monoclinic LiBeN (lithium beryllium nitride) in P21/c, Be vacancy, in the growth limit that most favours this defect | r2SCAN with HSE06 band edges | E_form (E_F at midgap) 3.33 eV
tetragonal La2MoO6 (lanthanum molybdenum oxide) in I41/acd, O self-interstitial, in the growth limit that most favours this defect | r2SCAN with HSE06 band edges | E_form (E_F at midgap) 2.17 eV
tetragonal BaPr2Sc2O7 (barium praseodymium scandium oxide) in P42/mnm, substitutional Tb impurity at the Pr site, in the growth limit that most favours this defect | r2SCAN with HSE06 band edges (remark: further charges may be stable) | E_form (E_F at midgap) 0.12 eV
monoclinic GaAl2P3 (gallium aluminum phosphide) in Cc, Ga vacancy, in the growth limit that most favours this defect | r2SCAN with HSE06 band edges (remark: further charges may be stable) | E_form (E_F at midgap) 3.60 eV
tetragonal LiBeP (lithium beryllium phosphide) in P4/nmm, Be vacancy, in the growth limit that most favours this defect | r2SCAN with HSE06 band edges | E_form (E_F at midgap) 0.62 eV
Ga2TeS2 in Cc, S on Ga's site, site 4a at 0 0.07 0, in the growth that favours it most | r2SCAN+rVV10 with HSE06 band edges | E_form (E_F at midgap) 2.74 eV
monoclinic lead fluoride sulfate (Pb2(SO4)F2) in C2/c, substitutional La impurity at the Pb site, in the growth limit that most favours this defect | r2SCAN with HSE06 band edges (remark: further charges may be stable) | E_form (E_F at midgap) 0.47 eV
orthorhombic Sr3In2P4 (strontium indium phosphide) in Pnnm, substitutional Mg impurity at the In site, in the growth limit that most favours this defect | r2SCAN+rVV10 with HSE06 band edges (remark: further charges may be stable) | E_form (E_F at midgap) 0.45 eV